Calculated properties

Formula & Space group & Functional & Remark & Result \\
\hline
Sr₄Ir₂CdIn₃ & Cm & MACE-MPA-0 (machine-learned potential) & - & volume of the unit cell (Z = 2) 587.6 Å³; volume per atom 29.38 Å³ \\
ordered Ti₂CoAl₁.₅Ga₁.₅ & I4/mmm & hybrid DFT (HSE06) & doubtful & volume of the conventional unit cell (24 atoms) 348.4 Å³; volume per atom 14.52 Å³ \\
In₂Bi₂S₅ & P3̄m1 & SCAN+rVV10 & - & cell volume V (Z = 1) 218.6 Å³ \\
K₂In₂PbSn & P4mm & BLYP & - & volume of the conventional unit cell 231.3 Å³; number of atoms in the cell 6 \\
SrAu6Al3 & P1 & DFT (r2SCAN) & - & unit cell volume 202.3 Å³; number of formula units Z 1; volume per atom 20.23 Å³ \\
Ga₂Se₅ & C2/m & HSE06+D3(BJ) & - & unit-cell volume 327.5 Å³; number of formula units Z 2 \\
In₁₂(PClF₅)(PF₆)₁₁ & Cm & DFT (r2SCAN) & - & conventional cell volume 2924 Å³; number of formula units Z 2 \\
AuPF₆ & Fm3̄m & vdW-DF3-opt1 & - & volume of the conventional unit cell 556.7 Å³; number of formula units Z 4 \\
Ta₂Co₉Ni & P4/mmm & EAM (force field) & - & unit cell volume (Z = 1) 143.5 Å³; volume per atom 11.96 Å³ \\
BaB2O4 & P212121 & DFT (r2SCAN) & - & unit-cell volume (Z = 4) 340.2 Å³; volume per atom 12.15 Å³ \\
AgNO₃ & R3̄c & CHGNet 0.3.0 (machine-learned potential) & - & unit cell volume (hexagonal axes) 438.9 Å³; number of formula units Z 6 \\
Li₂MgSn₂Te₄ & R3̄m & r2SCAN+rVV10 & - & cell volume (hexagonal axes, Z = 3) 749.5 Å³ \\
ReRhP₂ & P2₁/m & r2SCAN+rVV10 & - & unit cell volume (8 atoms) 110.1 Å³; volume per atom 13.76 Å³ \\
Bi₂Se₂S & C2/m & rev-vdW-DF2 & - & volume of the unit cell 279.2 Å³; number of atoms in the cell 10 \\
Mn₂CoSi & F4̄3m & PET-OMat-S (machine-learned potential) & - & cell volume (16 atoms) 178.4 Å³ \\
CrN & P6̄m2 & DFT-PBE & - & volume of the unit cell (Z = 1) 16.13 Å³; volume per atom 8.064 Å³ \\
PdSn4 & Ccce & DFT (r2SCAN) & - & cell volume V 482.8 Å³; number of formula units Z 4; volume per atom 24.14 Å³ \\
NbAl₅ & P6₃22 & WC & - & volume of the unit cell 193.2 Å³; number of formula units Z 2; volume per atom 16.10 Å³ \\
KLi₂P & Fm3̄m & optPBE-vdW & - & cell volume 296.3 Å³; number of atoms in the cell 16 \\
MgY2GeO6 & R-3 & PBEsol+U & - & unit cell volume (hexagonal axes, Z = 3) 330.3 Å³ \\
CsKRb₂Mg₄Sb₄ & I4mm & PBEsol+D3(BJ) & - & volume of the unit cell 756.7 Å³; number of formula units Z 2; volume per atom 31.53 Å³ \\
TaTeCl₉ & P1̄ & r2SCAN+rVV10 & - & cell volume V (22 atoms) 596.9 Å³; volume per atom 27.13 Å³ \\
Dy2Rh3Si5 & C2/c & DFT (r2SCAN) & - & cell volume 647.6 Å³; number of formula units Z 4; volume per atom 16.19 Å³ \\
PbSnS2 & Pmm2 & DFT-PBE & - & conventional cell volume 105.7 Å³; number of atoms in the cell 4 \\